Computed values

We ran r2SCAN meta-GGA on La3Pd5Si in Imma and found that its N(E_F) divided by the mean N(E) on the emptier side is 0.91 and its average density of states on the emptier side is 0.52 per eV per atom.

When La6Pd7Bi6 in C222 is calculated with r2SCAN meta-GGA, the N(E_F) divided by the mean N(E) on the emptier side is 0.15 and the average density of states on the emptier side is 0.41 per eV per atom.